Calculated properties

ordered Si0.625Ge0.375 (P-43m) was studied in GFN1-xTB (tight binding), where its unit-cell volume equals 182.7 Å³ and its number of atoms in the cell equals 8.